With DFT-r2SCAN, we obtain for SrIrSi [P4/nmm] a volume of the unit cell (Z = 2) of 148.3 Å³. With DFT-r2SCAN, we obtain for Mn2Fe3F15 [C2/c] a volume of the unit cell of 992.0 Å³ and a number of atoms in the cell of 80. Calculations on tetragonal Ta2NbFe4Al [P4/mmm] with DFT-r2SCAN yield a volume of the unit cell of 110.5 Å³ and a number of formula units Z of 1. Calculations on hexagonal Pd2Au3In3 [P-62m] with DFT-PBEsol yield a volume of the unit cell (8 atoms) of 144.0 Å³. Calculations on Ag2BeI4 [I-42m] with r²SCAN+rVV10 yield a volume of the unit cell of 474.5 Å³ and a number of atoms in the cell of 14. With DFT-r2SCAN, we obtain for cubic CoAl2 [Fm-3m] a volume of the unit cell of 176.3 Å³ and a number of formula units Z of 4. Calculations on tetragonal titanium orthosilicate [I41/a] with DFT-r2SCAN yield a volume of the unit cell of 212.6 Å³ and a number of atoms in the cell of 24. Calculations on rhombohedral Fe3AlGe [R-3m] with DFT-r2SCAN yield a volume of the unit cell (hexagonal axes) of 410.7 Å³ and a number of formula units Z of 6.